Simulation summary

NiCr5S8 [P-1] by DFT-r2SCAN → 11 component of the elastic stiffness tensor in Voigt notation 133 GPa, 12 component of the elastic stiffness tensor in Voigt notation 47.8 GPa, 13 component of the elastic stiffness tensor in Voigt notation 47.4 GPa, 22 component of the elastic stiffness tensor in Voigt notation 164 GPa, 23 component of the elastic stiffness tensor in Voigt notation 53.6 GPa, 33 component of the elastic stiffness tensor in Voigt notation 167 GPa
amorphous 46.2ZnO–38.2SnO2–15.6Ga2O3 (mol%) by r2SCAN+rVV10 (remark: a learned potential made the glass) → mass density ρ_m 5.969 g/cm^3, E-modulus 108.093 GPa, average number of nearest neighbors per cation 4.912, avg. bond length 2.000 Å, formation energy E_f -1.755 eV atom⁻¹
TiO2 [I41/amd], N migration by the interstitial mechanism, anatase, charge -1 by DFT-r2SCAN → barrier to migration along the (0 0 1) plane 2.04 eV, upper bound to the energy barrier for migration in three dimensions 2.21 eV
YB3O6 [Ibam], (100) surface, ending in 2 O over B by DFT-r2SCAN → surface energy γ 0.7 J m-2
CaBi [P63/mmc] by r2SCAN+rVV10 → nearest-neighbour Ca–Bi distance 3.27 Å
ordered CaSn0.5Ge0.5 [Amm2] by DFT-r2SCAN → average Bader volume of Ca 15.7 Å³, average Bader volume of Sn 41.0 Å³, average Bader volume of Ge 37.6 Å³
BaY2CuO5 [Pnma], (001) surface, ending in Cu over 2 O by DFT-r2SCAN → bulk CBM minus lowest unoccupied surface-state energy 1.14 eV, isotropic part of the surface stress tensor (positive for tension) 0.2 N/m
BaPbSi3O9 [P-6c2] by DFT-r2SCAN → electric field gradient V_zz at Si 2.63 ×10²¹ V/m², Si-site field-gradient asymmetry parameter 0.47
FeB2 [Pnma] by PBEsol with ACBN0's U's (remark: with no U on a p shell) → DFT+U band gap with Hubbard U values from ACBN0 0.72 eV
TiNiRuIr [Pmmm] by DFT-r2SCAN → real permittivity ε′ at 633 nm 9.7, absorptive part ε_2 of the complex permittivity for 633 nm light 43
FeNi2 [Cmcm], (001) face, film 8.7 angstroms in thickness by DFT-HSE06 (remark: doubtful: it includes the strain energy of another functional's geometry) → surface energy γ 2.1 J m-2
K4MgF5 [I4/m] by DFT-HSE06 → calculated VBM–CBM gap 0.0 eV
BaV6O11 [Cmcm] by r2SCAN+U → occupation n_5p per Ba atom 5.9, occupied Ba 5p band center relative to the valence band maximum -12.25 eV, occupation n_3d per V atom 3.1, occupied V 3d band center relative to the valence band maximum -3.04 eV, occupation n_2p per O atom 5.0, occupied O 2p band center relative to the valence band maximum -4.53 eV
forsterite (Mg2SiO4) [Pnma] by r2SCANh → B_0 135 GPa [experiment: bulk modulus 127.5 GPa (forsterite, ultrasonic)]
CaIrGa3 [I4mm] by r2SCAN-L → mean density of states in a window of roughly ±0.2 eV centred on E_F 0.474 states/eV per atom
YMoFe [R-3m] by DFT-r2SCAN → occupation n_4d per Y atom 2.2, occupied Y 4d band center relative to the Fermi level -1.70 eV, occupation n_4d per Mo atom 5.4, occupied Mo 4d band center relative to the Fermi level -1.89 eV, occupation n_3d per Fe atom 6.7, occupied Fe 3d band center relative to the Fermi level -2.38 eV